DFT results

hexagonal MoWTaP₃ (#187) by PET-OMAD-S (machine-learned potential) -> unit cell volume (Z = 2) 174.7 Å³, volume per atom 14.56 Å³
orthorhombic InB₂N₃ (#42) by rev-vdW-DF2 -> unit cell volume 263.3 Å³, number of formula units Z 4
orthorhombic LaOS (#64) by vdW-DF-cx -> unit cell volume 456.0 Å³, number of formula units Z 8
tetragonal Zn₄O₃S (#121) by r2SCAN -> unit cell volume (16 atoms) 214.5 Å³
tetragonal Pb₄GeS₅ (#79) by PET-OMAD-S (machine-learned potential) -> unit cell volume (Z = 2) 493.2 Å³
orthorhombic Ag₄Au₂Pt (#65) by r2SCAN -> unit cell volume 242.4 Å³, number of atoms in the cell 14, volume per atom 17.32 Å³
orthorhombic FeK₂Se₂ (#72) by PET-OMat-S (machine-learned potential) -> unit cell volume 598.2 Å³, number of atoms in the cell 20, volume per atom 29.91 Å³
GeO2 (Fm-3m) by rev-vdW-DF2 -> unit cell volume (Z = 4) 110.9 Å³
rhombohedral NiMnC₂O₆ (#148) by PBE -> unit cell volume (hexagonal axes) 295.5 Å³, number of formula units Z 3, volume per atom 9.850 Å³
monoclinic MoZnO₄ (#12) by r2SCAN -> unit cell volume 643.2 Å³, number of formula units Z 8
tetragonal Zn₂RhTi₃ (#99) by r²SCAN+D3(BJ) -> unit cell volume (Z = 1) 89.41 Å³
monoclinic Sn₂Si₃Ge₃ (#8) by PET-OMat-S (machine-learned potential) -> unit cell volume 401.1 Å³, number of formula units Z 2, volume per atom 25.07 Å³
fluorite-type LuH2 (Fm-3m) by r2SCAN -> unit cell volume 124.4 Å³, number of atoms in the cell 12
MgO (Pm-3m) by LDA -> unit cell volume (2 atoms) 17.80 Å³
tetragonal Ni₂Pt₃Co₂ (#107) by PET-OMat-S (machine-learned potential) -> unit cell volume (Z = 2) 182.4 Å³
tetragonal FeCa₂O₂F₂ (#139) by r²SCAN+rVV10 -> unit cell volume (Z = 2) 176.6 Å³
orthorhombic Pd₂LaP₂ (#69) by r2SCAN -> unit cell volume 352.8 Å³, number of formula units Z 4
orthorhombic NbTi₂CN₂ (#44) by r2SCAN -> unit cell volume (12 atoms) 122.0 Å³
triclinic SnVO₇P (#2) by r²SCAN+rVV10 -> unit cell volume (20 atoms) 299.8 Å³, volume per atom 14.99 Å³
TiAs (P63/mmc) by HSE06 -> unit cell volume (8 atoms) 135.4 Å³
trigonal Ga₂Pt₂SrBa (#164) by r2SCAN -> unit cell volume (6 atoms) 152.1 Å³
orthorhombic Rh₆Mg₅Ge (#71) by r2SCAN -> unit cell volume (24 atoms) 346.6 Å³
Cu2AuAl (Fm-3m) by PET-OMat-S (machine-learned potential) -> unit cell volume (Z = 4) 225.2 Å³
tetragonal PtHfO₄ (#109) by SevenNet-l3i5+D3(BJ) (machine-learned potential) -> unit cell volume (Z = 4) 287.2 Å³